Crystal & Space group & Theory & Result \\
\hline
magnesium mercury zinc oxide MgHgZn$_2$O$_4$ & Pmm2, no. 25 & LDA & unit cell volume 100.6 Å³; number of formula units Z 1 \\
MgNi2Si & P63/mmc & SevenNet-l3i5 (machine-learned potential) & unit cell volume 106.8 Å³; number of formula units Z 2; volume per atom 13.35 Å³ \\